First-principles data

| Formula | Space group | Method | Maximum longitudinal piezoelectric stress coefficient [C m⁻²] | Largest longitudinal piezoelectric modulus d [pC/N] | Maximum piezoelectric strain constant in shear [pC/N] | Magnitude of dh [pC/N] | Maximum longitudinal piezoelectric voltage coefficient [mV m/N] | Highest thickness coupling coefficient k_t² [%] |
|---|---|---|---|---|---|---|---|---|
| La₃InO₆ | Cmc2₁ | r2SCAN | 0.37 | 4.1 | 9.8 | 0.5 | 26.4 | 0.5 |